According to r²SCAN, Ge4ScZr [Amm2, #38] has a states at the Fermi level of 0.27 per eV per atom.
At the HSEsol level, Au6Ge5 [C2/m, #12] shows a density of states within about 0.4 eV of the Fermi level of 0.290 states/eV per atom.
At the r²SCAN level, LaGa2 on ZnS(001) shows an interface energy of -0.78 J/m².
According to r2SCAN+rVV10, C4H4BrCsN2O3 (001) [P21/c, #14] (outermost layer H, subsurface O) has a filled surface states above valence top of 0.22 eV and a tensile surface stress averaged over directions of 0.0 N/m.
According to r2SCAN+rVV10, PdGeSe3 [C2/m] (at 600 K) has a frequency below which heat is carried in 100 nm grains (50%) of 58 cm-1 and a frequency below which heat is carried in 100 nm grains (90%) of 115 cm-1.
According to r2SCAN+rVV10, BrLuSe [Pmmn, #59] has an electron mass (along a) of 0.46 m_e, an electron mass (along c) of 1.0 m_e and an electron mass (along b) of 1.1 m_e.
According to r²SCAN, BNi4Pr (10-11) [P6/mmm, #191] (outermost layer Ni, subsurface Ni and 2 Ni) has a work function of 4.49 eV.
At the r²SCAN level, the Cr/a-HfO2 interface (remark: a learned potential made the glass; this method failed a lab check: effective work function on HfO₂) shows an effective work function of 3.88 eV.
According to r²SCAN, HgPb4S3Se2 [I4mm, #107] has a lowest optical phonon at the zone centre (negative if imaginary) of -31.57 cm⁻¹.
According to r2SCAN+rVV10, the (-111) surface of C12H36AgBiI12N4 [P-1] (ending in H (out of C2NH) over half a plane of C2H6I2, H, H, HI, C2N (out of C2NH) and C) has a filled surface states above valence top of 0.13 eV and a tensile surface stress averaged over directions of 0.0 N/m.
At the r2SCAN with HSE06 band edges level, F_O in BiCCaFO4 [Pcca, #54] (Wyckoff 4d, x = 0.25, y = 0, z = 0.0, most favourable chemical potentials for this defect) (remark: The perfect crystal gains by a distortion that a defect or a carrier set off in another calculation, so it is probably unstable at 0 K, and these numbers are for the undistorted form) shows a formation energy with Fermi level in mid gap of -0.30 eV.
At the r²SCAN level, BaCm2Si2S8 [Cc, #9] shows a sizes of spin moments (with spin-orbit coupling, Cm) of 6.56 μB and a net spin moment (with spin-orbit coupling) of 13.67 μB per formula unit.